Calculations on In2Ga3BAs6 (space group Pmm2) with r2SCAN yield a cell volume of 274.7 Å³ and a number of atoms in the cell of 12.
With HSE06, we obtain for CuInTe2 (space group I-42d) a volume of the unit cell (Z = 4) of 489.5 Å³.
With r2SCAN, we obtain for Ga₂Ni (space group I4/mmm) a cell volume of 177.8 Å³ and a number of formula units Z of 4.
Calculations on Ir₂KPa (space group Fm3̄m) with r2SCAN yield a cell volume of 324.6 Å³ and a number of atoms in the cell of 16.
With MACE-MPA-0 (machine-learned potential), we obtain for AuPt₂Zn₆ (space group C2/m) a unit cell volume of 268.0 Å³, a number of atoms in the cell of 18 and a volume per atom of 14.89 Å³.
Calculations on CrCu₂O₅ (space group C2/c) with HSE06 yield a volume of the unit cell (Z = 4) of 372.5 Å³ and a volume per atom of 11.64 Å³.
Calculations on O₃TaYb (space group Pnma) with r2SCAN yield a unit cell volume of 244.2 Å³ and a number of atoms in the cell of 20.
With optPBE-vdW, we obtain for CaMg₂Pd₃ (space group P4/mmm) a cell volume V (Z = 1) of 108.4 Å³.